With r2SCAN meta-GGA, we obtain for the (110) surface of KBePO4 (space group Pna21) a surface energy of 0.6 J/m².

Calculations on TlCoNbSe$_3$ (space group P2$_1$/m) with r2SCAN meta-GGA yield a mean Bader charge (Tl) of 0.59 e, a mean Bader charge (Co) of 0.36 e, a mean Bader charge (Nb) of 1.58 e and a mean Bader charge (Se) of -0.85 e.

With r2SCAN meta-GGA, we obtain for Ba7Ca (space group Fm-3m) a log moment slope with log volume of 0.97 and a hydrostatic bulk modulus of 8.3 GPa.

Calculations on Ge incorporated on the Ga sublattice neighboring an interstitial H atom in gallium(III) nitride (GaN) with HSE06 hybrid DFT yield a binding energy (positive if they attract) (Ge_Ga(+1) + H_i(+1) → Ge_Ga–H_i(+2)) of -0.44 eV and a binding energy (positive if they attract) (Ge_Ga(+1) + H_i(-1) → Ge_Ga–H_i(0)) of 0.71 eV.

With r2SCAN meta-GGA, we obtain for tungsten dinitride (WN$_2$) (space group P6$_4$22) a largest Pockels coefficient of 0.60 pm/V, a largest n3r of 16.7 pm/V and a largest n3r over the permittivity along the field of 0.83 pm/V.

Calculations on Au$_2$TlInS$_4$ (space group P222$_1$) with PET-MAD-S 1.6 (machine-learned potential) yield an energy of formation of -0.3 eV per atom.

Calculations on Fr$_2$Pt$_3$S$_4$ (space group Fmmm) with r2SCAN+rVV10 yield an electron density of states mass of 4.2 m_e, an effective density of conduction states at 300 K of 2.2e+20 per cm³, a distance to the next conduction band of 0.16 eV, a hole mass of 1.8 m_e, a hole density of states mass of 1.6 m_e and an effective density of valence states at 300 K of 5.3e+19 per cm³.

With r2SCAN + SOC, we obtain for hole carriers in Ruddlesden–Popper Ba$_3$Zr$_2$O$_7$ a Seebeck coefficient at 300 K (doping 1e+18 per cm³) of 768 μV/K, a Seebeck coefficient at 300 K (doping 1e+19 per cm³) of 570 μV/K, a Seebeck coefficient at 300 K (doping 1e+20 per cm³) of 374 μV/K and a Seebeck coefficient at 300 K (doping 1e+21 per cm³) of 192 μV/K.